compound, space group, theory, result
intermetallic YScRu4, F-43m, r2SCAN meta-GGA, unit cell volume 406.3 Å³; number of atoms in the cell 24; volume per atom 16.93 Å³
rubidium potassium copper chloride (RbK2Cu3Cl6), C2/m, optB88-vdW, unit cell volume 874.1 Å³; number of formula units Z 2
H4PF, P6_3mc, SevenNet-l3i5+D3(BJ) (machine-learned potential), unit cell volume (Z = 2) 235.6 Å³
B20 CoGe, P213, r2SCAN meta-GGA, unit cell volume 96.56 Å³; number of formula units Z 4